| Crystal | System | Functional | ΔE relative to the closest pair (lowest found, q = +1, d = 3.85 Å) [eV] | ΔE relative to the closest pair (lowest found, q = +1, d = 4.52 Å) [eV] | ΔE relative to the closest pair (lowest found, q = +1, d = 5.45 Å) [eV] |
|---|---|---|---|---|---|
| Si | substitutional selenium atom adjacent to a substitutional aluminum atom (Se_{Si}–Al_{Si}) | r2SCAN meta-GGA | 0.85 | 0.94 | 1.02 |